Simulation summary

* H-phase Ti2AlC: r2SCAN+DMFT at 600 K with a fixed double counting DMFT magnetic-ion character of the band-edge states (lesser of the two edge values, 0 if there is no gap or a broad band defines it) 0.00 %, electronic heat capacity coefficient by DMFT 3.12 mJ/(mol K²) [measured: Sommerfeld coefficient 4.6 mJ/(mol K²) (MAX phase, low-temperature heat capacity)]
* NiIr2Pt [Pmm2]: r2SCAN E_hull 72 meV atom⁻¹, atomisation energy per atom 6.14 eV per atom, electronic density of states at the Fermi level N(EF) 1.16 per eV per atom, unenhanced Sommerfeld coefficient γ 10.92 mJ/(mol K²), mass per unit volume 19.38 g/cc, formation enthalpy with spin-orbit coupling 0.002 eV per atom